Calculated properties

We ran r²SCAN on EuNiAl4 (#51) and found that its bulk modulus K is 77 GPa.
When Ga2NP (P3m1) is calculated with PET-OMAD-S (machine-learned potential), the V/N is 15.5 Å^3/atom.
We ran GGA-PBE on ordered Mg0.4Cd0.2Zn0.4O (#160) (+2.25% biaxial strain in the (10-10) plane) and found that its hole effective mass m_h* harmonically averaged over directions is 0.568 m_e, its energy relative to the unstrained structure is 6.835 meV atom⁻¹ and its average in-plane stress (tensile positive) is 3.825 GPa.
We ran r²SCAN on TlCuTiTe3 (#11) and found that its theoretical density is 6.93 g cm⁻³ and its atomisation energy per atom is 3.47 eV per atom.
When Mg2Tl (I41/amd) is calculated with r²SCAN, the solar absorptance α_s (flat surface) is 16 %, the plasmonic FOM (−Re ε/Im ε) at 300 nm is 3.24, the optical reflectivity at a wavelength of 300 nm is 83 % and the light transmittance τ_v of a layer of thickness 10 nm under daylight illumination is 17 %.
We ran WC on RbO3Cl (#160) and found that its hole effective mass m_h* harmonically averaged over directions is 2.748 m_e.
We ran r²SCAN+rVV10 on KZnSb (P-6m2) and found that its total magnetic moment per atom is 0.00 μ_B/atom.
We ran r²SCAN on Np2Mo3Si4 (P21/c) and found that its max. atomic moment is 3.39 Bohr magnetons, its magnetisation μ_0M is 0.52 T, its absolute value of the spin polarization at E_F is 5 % and its E(lowest non-FM order) − E(FM) is 16 meV per magnetic atom.